At the r2SCAN meta-GGA level, NaLi2Cl3 [I4/mmm] shows a me* (∥ ab) of 0.45 m0 and an effective electron mass in the c direction of 0.47 m0.
At the r2SCAN meta-GGA level, Na3Mg2SbS6 [C2/m] shows an elastic stiffness constant C46 of 4.7 GPa.
According to r2SCAN+U, Ni2TiO5 [P1] has a net magnetic moment μ of 0.25 μB/atom.
At the DFT-LDA level, a (0001)-oriented slab of V (about 11 Å thick, with Nb for the outermost V) shows a WF of 3.65 eV.